Computed values

Calculations on the (101̄1) Ba₅Al₅Sn surface (P6̄m2) (BaAl-terminated, with 2 Ba beneath) with DFT (r2SCAN) yield a work function φ of 2.15 eV.
With DFT (r2SCAN), we obtain for TaMo₃ (Fm3̄m) an RMS Fermi velocity v_F,rms of 7.80 10⁵ m/s, an ω_p (E ∥ a) of 7.25 eV, a b-axis plasma frequency of 7.25 eV and a Drude plasma frequency for E ∥ c of 7.25 eV.
With hybrid DFT (HSE06), we obtain for La₂PtMgN (P4/mmm) (remark: without LO-TO splitting) a highest-frequency Γ mode without LO–TO splitting of 615 cm-1.
With PET-OMat-S (machine-learned potential), we obtain for elpasolite Cs2KScCl6 (Fm-3m) a volume per atom of 33.9 Å3/atom.
Calculations on TiTaW2 (F-43m) with DFT (r2SCAN) yield a plasma frequency ω_p of 7.57 eV, a root-mean-square Fermi velocity of 5.78 ×10⁵ m/s and a product of electrical resistivity ρ and carrier mean free path λ of 5.18 ×10⁻¹⁶ Ω m².
With DFT (r2SCAN), we obtain for ordered Zr₂In₀.₅Al₀.₅ (C2/m) an optical absorption per unit volume of a small spherical particle in water between 400 and 700 nm of 13 μm²/μm³ and an optical absorption per unit volume of a small spherical particle in water between 700 and 1350 nm of 5.0 μm²/μm³.
Calculations on SrAc₂PtO₆ (P2₁/c) with DFT (r2SCAN) yield a calculated energy band gap of 2.72 eV.
With DFT (r2SCAN), we obtain for CaGaO(BO3) (Ccc2) a density ρ of 3.26 g/cm³, an energy relative to competing phases of 10 meV per atom and an atomisation energy per atom of 5.92 eV atom⁻¹.
With hybrid DFT (HSE06), we obtain for Ca₂MnVO₆ (P1̄) a maximum absolute local magnetic moment on Mn (atomic-sphere integration) of 3.27 μB.
With DFT (r2SCAN), we obtain for Pt₆AuAl (P4/mmm) a shear modulus of elasticity of 56.5 GPa, an elastic modulus of 157 GPa, a Poisson's ratio (μ) of 0.39, a density ρ of 19 g/cm³, a K of 241 GPa and an A^U of 0.87.
Calculations on the (100) GeNbTe₆ surface (C2/m) with r2SCAN+D4 yield a surface energy of 0.15 J/m².
With r2SCAN+rVV10, we obtain for Dy₂Se₂S (Pnma) a density ρ of 7.30 g/cm³ and an energy relative to competing phases of 29 meV per atom.